DFT results

Within SevenNet-l3i5 (machine-learned potential), C2Fe3Ni3 (P321) (SL with (m, n) = (1, 1)) is found to have a VRH shear modulus G of 61.26 GPa, a VRH-averaged elastic modulus E of 167.0 GPa, a Γ-point frequency of the computational cell's topmost phonon branch of 608.4 cm⁻¹, a Poisson's ratio (Voigt–Reuss–Hill average) of 0.363, a longitudinal wave velocity of the polycrystalline aggregate of 6.134 km/s and a transverse sound velocity vt of the polycrystalline aggregate of 2.845 km/s.

Within PET-OMAD-S+D3(BJ) (machine-learned potential), As2SSe2 (R-3m) is found to have a VRH shear modulus G of 29.77 GPa, a VRH-averaged elastic modulus E of 75.93 GPa, an elastic modulus C11 of 108.4 GPa, an elastic modulus C12 of 36.72 GPa, an elastic modulus C13 of 38.33 GPa and an elastic modulus C33 of 72.05 GPa.

Al2NiTi2 (R3m) was studied in SevenNet-0 (machine-learned potential), where its VRH shear modulus G equals 10.53 GPa, its VRH-averaged elastic modulus E equals 30.64 GPa, its elastic modulus C11 equals 132.8 GPa, its elastic modulus C12 equals 103.3 GPa, its elastic modulus C13 equals 95.15 GPa and its elastic modulus C33 equals 174.2 GPa.

BaKSb (P63/mmc) was studied in PET-OMAD-S (machine-learned potential), where its VRH shear modulus G equals 15.45 GPa, its VRH-averaged elastic modulus E equals 38.00 GPa, its elastic modulus C11 equals 43.33 GPa, its elastic modulus C12 equals 23.67 GPa, its elastic modulus C13 equals 7.73 GPa and its elastic modulus C33 equals 46.91 GPa.